A Ga interstitial in β-Ga2O3 was studied in DFT-r2SCAN, where its (3+/+) level relative to the valence band maximum equals 2.64 eV.
An O dopant on a Sb site in HoLi3Sb2 (space group P-3m1) was studied in r2SCAN with HSE06 band edges (remark: 4f levels left out), where its (+/0) level relative to the valence band maximum equals 0.07 eV and its (+/0) level's depth below the conduction band minimum equals 0.07 eV.
S on the Ge site in δ-GeS2 was studied in DFT-HSE06, where its (−/2−) level relative to the valence band maximum equals 2.43 eV and its (−/2−) level's depth below the conduction band minimum equals 0.93 eV.
Within r2SCAN+rVV10 with HSE06 band edges, a Sm dopant on a Mg site in As4BeMgSn2 (space group I-4) (remark: 4f levels left out) is found to have a (+/0) level relative to the valence band maximum of 1.26 eV and a (+/0) level's depth below the conduction band minimum of 0.01 eV.
O vacancy in SrTiO3 (space group R-3c) was studied in DD-RSH-CAM (remark: further charges may be stable; By its imaginary polar vibration the perfect crystal would distort at 0 K, and these numbers are for the undistorted form), where its (2+/+) level relative to the valence band maximum equals 4.33 eV, its (2+/+) level's depth below the conduction band minimum equals 0.00 eV, its (+/0) level relative to the valence band maximum equals 4.33 eV and its (+/0) level's depth below the conduction band minimum equals 0.00 eV.
Interstitial H in alpha-CaAlF5 (space group C2/c) was studied in r2SCAN with HSE06 band edges, where its (+/−) level relative to the valence band maximum equals 6.43 eV and its (+/−) level's depth below the conduction band minimum equals 3.20 eV.
Within r2SCAN+rVV10 with HSE06 band edges, a N dopant on a Se site in 3R-MoSe2 (Wyck. 3a, frac. coords. 0 0 0.25) is found to have a (0/−) level relative to the valence band maximum of 0.14 eV and a (0/−) level's depth below the conduction band minimum of 1.27 eV.
Within DFT-HSE06, a F dopant on a Se site in AlCu2GaS2Se2 (space group C2) is found to have a (+/−) level relative to the valence band maximum of 1.09 eV and a (+/−) level's depth below the conduction band minimum of 1.08 eV.
Sc on Ge's site in α-GeTe (space group R3m) was studied in DD-RSH-CAM (remark: further charges may be stable), where its (+/0) level relative to the valence band maximum equals 0.56 eV and its (+/0) level's depth below the conduction band minimum equals 0.00 eV.
A Nb dopant on a Zr site in S2Zr (space group P63mc) was studied in r2SCAN+rVV10 with HSE06 band edges, where its (+/0) level relative to the valence band maximum equals 1.00 eV and its (+/0) level's depth below the conduction band minimum equals 0.79 eV.
Al on the Cu site in Al2Cu2S3Se (space group C2) was studied in DFT-HSE06, where its (2+/0) level relative to the valence band maximum equals 1.73 eV, its (2+/0) level's depth below the conduction band minimum equals 1.12 eV, its (0/2−) level relative to the valence band maximum equals 2.75 eV and its (0/2−) level's depth below the conduction band minimum equals 0.10 eV.
A Zr dopant on an Ac site in AcBi3S6 (space group P21/m) was studied in DFT-HSE06, where its (+/0) level relative to the valence band maximum equals 2.04 eV and its (+/0) level's depth below the conduction band minimum equals 0.00 eV.
Bi vacancy in Bi3AsTe6 (space group R3m) (site 3a at 0 0 0.51) was studied in DFT-HSE06, where its (+/3−) level relative to the valence band maximum equals 0.20 eV and its (+/3−) level's depth below the conduction band minimum equals 0.44 eV.
Within r2SCAN with HSE06 band edges, Sn on Sb's site in Ti2FePtSb2 (space group I-42d) is found to have a (0/−) level relative to the valence band maximum of 0.18 eV and a (0/−) level's depth below the conduction band minimum of 1.41 eV.
An O dopant on an As site in As2CaMg2 (space group P-3m1) was studied in DFT-HSE06, where its (+/0) level relative to the valence band maximum equals 1.45 eV, its (+/0) level's depth below the conduction band minimum equals 0.46 eV, its (0/−) level relative to the valence band maximum equals 1.85 eV and its (0/−) level's depth below the conduction band minimum equals 0.05 eV.
Within DD-RSH-CAM, N on the O site in H3NNaO3P (space group P63) is found to have a (+/0) level relative to the valence band maximum of 3.78 eV, a (+/0) level's depth below the conduction band minimum of 6.21 eV, a (0/−) level relative to the valence band maximum of 4.23 eV and a (0/−) level's depth below the conduction band minimum of 5.75 eV.
Within DFT-HSE06, Hg on In's site in HgInAsSe (space group R3m) is found to have a (0/−) level relative to the valence band maximum of 0.02 eV and a (0/−) level's depth below the conduction band minimum of 0.18 eV.
Within r2SCAN with HSE06 band edges, a Li dopant on a Be site in Be2N2Sr (space group I4/mcm) (remark: further charges may be stable) is found to have a (0/−) level relative to the valence band maximum of 1.01 eV and a (0/−) level's depth below the conduction band minimum of 2.05 eV.
An O interstitial in As2O6Sr (space group P-31m) was studied in DFT-HSE06, where its (2+/+) level relative to the valence band maximum equals 0.94 eV, its (2+/+) level's depth below the conduction band minimum equals 4.65 eV, its (+/0) level relative to the valence band maximum equals 1.82 eV, its (+/0) level's depth below the conduction band minimum equals 3.77 eV, its (0/2−) level relative to the valence band maximum equals 4.50 eV and its (0/2−) level's depth below the conduction band minimum equals 1.09 eV.
Within r2SCAN+rVV10 with HSE06 band edges, In vacancy in AgIn2SbTe2 (space group Cmc21) (remark: further charges may be stable) is found to have a (0/−) level relative to the valence band maximum of 0.07 eV, a (0/−) level's depth below the conduction band minimum of 0.40 eV, a (−/2−) level relative to the valence band maximum of 0.26 eV and a (−/2−) level's depth below the conduction band minimum of 0.21 eV.
Within DD-RSH-CAM, an O vacancy in Al2BaO7Sb2 (space group R32) (18f lattice site located at -0.0, 0.59, 0.07) is found to have a (−/2−) level relative to the valence band maximum of 5.50 eV and a (−/2−) level's depth below the conduction band minimum of 0.29 eV.
Within DFT-HSE06, F on O's site next to W on In's site in InGaZnO4 (space group P2/m) (an ordered alloy) (remark: F_O–W_In(+4) may not be converged) is found to have a (4+/3+) level relative to the valence band maximum of 1.65 eV and a (4+/3+) level's depth below the conduction band minimum of 1.33 eV.
Within r2SCAN with HSE06 band edges, a H interstitial defect in beta-CK2O3 (space group C2/c) is found to have a (+/−) level relative to the valence band maximum of 3.43 eV and a (+/−) level's depth below the conduction band minimum of 2.37 eV.
An As dopant on a Ge site in ordered Ge0.1875Si0.8125 (space group P1) (Wyck. 1a, frac. coords. 0.87 0.55 0.73) was studied in r2SCAN with HSE06 band edges (remark: further charges may be stable), where its (+/0) level relative to the valence band maximum equals 1.08 eV and its (+/0) level's depth below the conduction band minimum equals 0.03 eV.